First-principles data

r²SCAN predicts that CdH₆IrNa [#216] has an average volume of sodium atoms by Bader partitioning of 8.1 Å³, an average volume of iridium atoms by Bader partitioning of 18.1 Å³, an average volume of cadmium atoms by Bader partitioning of 16.6 Å³ and an average volume of hydrogen atoms by Bader partitioning of 6.9 Å³.
r2SCAN+rVV10 predicts that O₂Se [#19] has a band gap pressure coefficient of 16.1 meV/GPa, a computed V(dE_g/dV) of -0.37 eV, a computed dE_g^dir/d ln V of -0.36 eV and an incompressibility K of 23.2 GPa.
r2SCAN+D3(BJ) predicts that C16H24B2P2 [P-1] (at 1 GPa) has a m_e* of 2.19 m_e.
r²SCAN gives HgLa₃O₂ [#71] a mean atomic volume of 23.3 Å³/atom.